Simulation summary

We ran r2SCAN+rVV10, under hydrostatic pressure on Sr4Ag2C6Se5 [#150] and found that its B (hydrostatic compression) is 55 GPa.